## MgAl2GeN4 in I-42m
r²SCAN results
unit cell volume (Z = 2): 176.4 Å³
volume per atom: 11.03 Å³

## HfPtSi in P4/nmm
r²SCAN results
volume of the unit cell: 98.82 Å³
number of formula units Z: 2

## zinc telluride in P-1
PET-OMAD-S+D3(BJ) (machine-learned potential) results
unit cell volume: 257.4 Å³
number of formula units Z: 4

## titanium monoboride in Pnma
optB88-vdW results
unit cell volume: 85.04 Å³
number of atoms in the cell: 8

## Pd4PbP8 in P-1
r²SCAN results
volume of the conventional unit cell (26 atoms): 488.5 Å³
volume per atom: 18.79 Å³

## RbNaMoF6 in P312
SevenNet-0 (machine-learned potential) results
unit-cell volume: 177.2 Å³
number of formula units Z: 1

## CuPt-ordered In2SbAs
r²SCAN+rVV10 results
unit cell volume (hexagonal axes, 12 atoms): 376.3 Å³

## ZrPd8 in Immm
r²SCAN results
volume of the conventional unit cell (18 atoms): 277.5 Å³

## BaAg2GeS4 in I-42m
r²SCANh results
cell volume (Z = 2): 379.2 Å³

## Al7P2As3Sb2 in R3m
HSE06 results
unit cell volume (hexagonal axes, 42 atoms): 1005 Å³

## TaIrO4 in C2/m
r²SCAN+D3(BJ)-ATM results
cell volume V (24 atoms): 315.8 Å³

## monoclinic ZrO2 in P21/c
PET-OMAD-S (machine-learned potential) results
unit cell volume: 139.3 Å³
number of formula units Z: 4

## CsKI2 in P4/mmm
r²SCAN results
volume of the conventional unit cell: 211.6 Å³
number of formula units Z: 1

## PH2F3 in Cmcm
HSE06+D3 results
remark: doubtful: two programs disagree under rVV10
unit cell volume (24 atoms): 280.6 Å³

## Fe4Ti2O9 in Cc
r²SCAN+U results
volume of the conventional unit cell (60 atoms): 625.2 Å³

## MnNiAl2 in P4/mmm
r²SCAN results
cell volume: 51.12 Å³
number of formula units Z: 1

## Bi2TeO6 in Cmce
PBEsol results
unit-cell volume (Z = 4): 482.6 Å³

## tellurium in Pm-3m
PBE+D3(BJ) results
cell volume V (1 atom): 31.81 Å³

## InAs in P63/mmc
PET-OMat-S (machine-learned potential) results
conventional cell volume: 96.47 Å³
number of atoms in the cell: 4

## NaCl-type indium(III) phosphide
r²SCAN results
volume of the conventional unit cell (8 atoms): 165.9 Å³

## GePO2F5 in I212121
r²SCAN results
unit cell volume: 479.2 Å³
number of formula units Z: 4

## ThCu2Zn3 in P6/mmm
r²SCAN results
cell volume V (Z = 1): 98.22 Å³
volume per atom: 16.37 Å³

## Pt4AgZn5 in P4/mmm
PBEsol results
unit cell volume (10 atoms): 142.2 Å³
volume per atom: 14.22 Å³

## Cs4AsI in R-3m
PBEsol results
remark: doubtful: it relaxed to a cell whose proportions differ from the given one's by over 8%
cell volume V (hexagonal axes, Z = 3): 1003 Å³

## layered perovskite NaYTiO4 in Pbcm
r²SCAN results
unit cell volume: 348.3 Å³
number of formula units Z: 4
volume per atom: 12.44 Å³

## CsAuC2 in P4_2/mmc
r²SCAN+SOC results
unit cell volume (Z = 2): 237.7 Å³

## Pb2TiSnO6 in Pmm2
r²SCAN results
volume of the unit cell: 132.4 Å³
number of formula units Z: 1
volume per atom: 13.24 Å³

## Sn in Pm-3m
r²SCAN results
cell volume (1 atom): 28.58 Å³

## Ti4CuAg in P4/mmm
HSE06 results
cell volume: 97.28 Å³
number of formula units Z: 1

## NiSnV2O8 in C2/m
PBE results
unit cell volume: 308.2 Å³
number of formula units Z: 2

## L12 AuCu3 in Pm-3m
SevenNet-l3i5 (machine-learned potential) results
unit cell volume: 53.72 Å³
number of formula units Z: 1

## BaBi2O4 in R-3m
rVV10 results
unit-cell volume (hexagonal axes): 386.3 Å³
number of atoms in the cell: 21